Calculated properties

Ba2NbMoO6 [Pm-3m] was studied in r2SCAN, where its shear elastic modulus equals 101 GPa and its E equals 253 GPa.
Within r2SCAN, Sr2Rh5Ge4 [Fmmm] is found to have a volume of 18.9 Å3/atom.
BiGaO3 [Pcca] was studied in PBEsol, with HSE06's band energies, where its percentage of n-type resistivity due to acoustic-phonon scattering, rounded to the nearest 5% equals 0.00 %, its electron transport relaxation time τe equals 21 fs, its best-axis electron mobility from a full-matrix-element calculation equals 100 cm²/(V s), its magnitude of the Seebeck coefficient at an electron concentration of 10¹⁸ cm⁻³ in that model equals 320 μV K⁻¹, its HSE06 electron DOS effective mass equals 0.36 mₑ and its weighted electron mobility μ(m*_DOS/me)^(3/2) equals 21 cm²/(V s).
Ni2As3 [R-3c] was studied in r2SCAN, where its minimum Ni–As interatomic distance equals 2.33 Å.
Na3Pu2F8 [Cmmm] was studied in r²SCAN+U, where its density of electronic states at εF equals 0.41 per eV per atom.
mercuric tungstate [C2/c] (at T = 600 K) was studied in r2SCAN, where its lattice thermal conductivity (κl) along [100] equals 2.1 W/m-K, its b-direction phonon thermal conductivity kph equals 0.91 W/m-K and its phonon thermal conductivity parallel to c equals 1.9 W/m-K.
NbRuPd [P63/mmc] was studied in HISS+SOC, where its volume equals 15.1 Å3/atom.
LiIn [Fd-3m] was studied in r2SCAN, where its formation energy from the elements equals -0.36 eV atom⁻¹.
La2AgSbS5 [Cmc21] was studied in r2SCAN, where its E_above_hull equals 95 meV/atom, its atomization energy per atom equals 4.54 eV atom⁻¹, its calculated density equals 5.26 g/cm^3 and its ΔHf (incl. SOC) equals -1.419 eV atom⁻¹.
YMgNiCu [F-43m] was studied in r2SCAN, where its yttrium 4d occupation number per atom equals 2.7, its Y 4d-band center vs. EF (occupied states) equals -2.13 eV, its nickel 3d occupation number per atom equals 9.0, its Ni 3d-band center vs. EF (occupied states) equals -1.51 eV, its copper 3d occupation number per atom equals 9.7 and its Cu 3d-band center vs. EF (occupied states) equals -3.21 eV.
TiMnFePt [Pmmm] (under uniaxial strain of -1.2% in the [001] direction) was studied in AM05, where its average DOS within approximately ±0.2 eV of the Fermi level equals 0.866 states/eV per atom, its avg. Fermi velocity vF equals 2.572 10⁵ m/s, its spin polarisation near the Fermi level equals -27.84 % and its largest local magnetic moment (spin contribution) equals 2.860 μ_B.
Within r2SCAN, Sr_Rb in Rb2CoS2 [Ibam] (1/12 substitution) (remark: not the ground state) is found to have a total magnetic moment per cell of 17 μ_B and a largest local magnetic moment (spin contribution) of 2.428 μ_B.
Within HSE06, Al_Ge in magnesium metagermanate [Pbca] (8c (0.19, 0.03, 0.84)) is found to have a trap level Et − Ev (0/−) of 1.36 eV and a trap depth Ec − Et (0/−) of 3.63 eV.
Ni3Sn-type CrCo3 was studied in r2SCAN, where its shortest Co–Co distance equals 2.43 Å and its minimum Cr–Co interatomic distance equals 2.51 Å.
Within r2SCAN, Zr2CoIrSb2 [Pm] is found to have an E_above_hull of 19 meV/atom, an atomization energy per atom of 5.64 eV atom⁻¹, a calculated density of 9.40 g/cm^3 and a ΔHf (incl. SOC) of -0.910 eV atom⁻¹.
Ti4ZnGeN2 [P-6m2] was studied in r2SCAN, where its modulus of the germanium nuclear quadrupole coupling e²Qq/h equals 93.1 MHz, its maximum germanium nuclear quadrupole resonance (NQR) frequency equals 15.5 MHz, its Vzz(N) equals 0.07 ×10²¹ V/m², its electric field gradient asymmetry η at the nitrogen nucleus equals 0.00, its modulus of the nitrogen nuclear quadrupole coupling e²Qq/h equals 0.035 MHz and its maximum nitrogen nuclear quadrupole resonance (NQR) frequency equals 0.026 MHz.